At the r²SCAN+rVV10 level, LiCrP2S6 (C2/c, no. 15) shows a total magnetic moment per formula unit of 0.00 μB.